Simulation summary

Calculations on RbCrS2 (R-3m, no. 166) (start: HSE06) with G0W0 from HSE06 yield a band gap by G0W0 from HSE06 of 3.27 eV, a least direct gap within one spin by G0W0 from HSE06 of 3.50 eV, a splitting of the conduction edge between the spins by G0W0 from HSE06 of 0.19 eV and a splitting of the valence edge between the spins by G0W0 from HSE06 of 0.17 eV.